HgMg2Se2Te [No. 156]; r²SCAN; unit cell volume 176.1 Å³; number of formula units Z 1
ferroelectric LiNbO3 [No. 161]; PBE; unit cell volume (hexagonal axes) 327.0 Å³; number of formula units Z 6; volume per atom 10.90 Å³
ordered Mo0.5W0.5O3 [No. 99]; PBE; volume of the unit cell 115.5 Å³; number of atoms in the cell 8
SnCl4 [I-42m]; PET-OMAD-S+D3(BJ) (machine-learned potential); volume of the unit cell 283.2 Å³; number of formula units Z 2; volume per atom 28.32 Å³